Calculated properties

Within r2SCAN+rVV10, Ho2CuSb4 (C2/m) is found to have a cell volume (28 atoms) of 681.2 Å³.

BeZnTe2 (Pmn21, No. 31) was studied in PBEsol, where its cell volume equals 198.5 Å³ and its number of atoms in the cell equals 8.

Within r2SCAN, LaPdCuIn (R3m, No. 160) is found to have a cell volume (hexagonal axes, 12 atoms) of 262.6 Å³.

Within PBE, TiGeSi2N4O2 (P1, No. 1) is found to have a cell volume of 138.0 Å³ and a number of atoms in the cell of 10.

Within r2SCAN, MgZn2-type ScRu2 is found to have a cell volume of 193.4 Å³, a number of formula units Z of 4 and a volume per atom of 16.12 Å³.

Within MS1, rock-salt VC (Fm-3m) is found to have a cell volume of 71.40 Å³, a number of formula units Z of 4 and a volume per atom of 8.924 Å³.

Within PBEsol, K2TaSbO6 (P4/mmm) is found to have a cell volume (10 atoms) of 125.9 Å³ and a volume per atom of 12.59 Å³.

In3Zn (Pm-3m) was studied in r2SCAN, where its cell volume equals 93.14 Å³ and its number of atoms in the cell equals 4.

Within r2SCAN+rVV10, Au3Cd5 (I4/mcm) is found to have a cell volume of 619.8 Å³, a number of atoms in the cell of 32 and a volume per atom of 19.37 Å³.

Within PET-OMat-S (machine-learned potential), AlBSb2 (Pmn21, No. 31) is found to have a cell volume (8 atoms) of 190.5 Å³.

CaCu2GaGe (I4mm, No. 107) was studied in HSE06, where its cell volume (Z = 2) equals 179.1 Å³.

Within r2SCAN+rVV10, InSbS4 (I-4, No. 82) is found to have a cell volume of 327.4 Å³, a number of atoms in the cell of 12 and a volume per atom of 27.28 Å³.